Sr<sub>2</sub>CaNpO<sub>6</sub> (P2<sub>1</sub>/c) | r2SCAN | unit cell volume (20 atoms) 301.2 Å³
RbSbF<sub>6</sub> (R-3) | r2SCAN | unit cell volume (hexagonal axes) 386.9 Å³ | number of atoms in the cell 24
Sr<sub>4</sub>MgZnAl<sub>2</sub>In<sub>4</sub> (P1) | PET-OMat-S (machine-learned potential) | unit cell volume 341.5 Å³ | number of formula units Z 1
Zn<sub>4</sub>SSe<sub>3</sub> (Pmm2) | r²SCAN+rVV10 | unit cell volume 173.1 Å³ | number of atoms in the cell 8 | volume per atom 21.63 Å³
Cs2PbZnO4 (I-4) | r2SCAN | unit cell volume (Z = 2) 323.4 Å³
Zr<sub>3</sub>S<sub>4</sub> (Pm-3m) | r²SCAN+rVV10 | unit cell volume 137.3 Å³ | number of formula units Z 1
Li2ZrGeN2O2 (Pmm2) | PBEsol | unit cell volume (Z = 1) 79.97 Å³
Ta<sub>2</sub>ZrC<sub>2</sub>Si (I4mm) | r²SCAN+SOC | unit cell volume (Z = 2) 172.0 Å³
NiFe (P4/nmm) | MEAM (force field) | unit cell volume (Z = 2) 45.80 Å³
Ba<sub>3</sub>Sc<sub>2</sub>O<sub>6</sub> (I4/mmm) | r2SCAN | unit cell volume (Z = 2) 368.7 Å³
Hf<sub>2</sub>RuCu (Fm-3m) | AM05 | unit cell volume 262.8 Å³ | number of atoms in the cell 16
ZrNbCo (Fddd) | PBE | unit cell volume (48 atoms) 807.8 Å³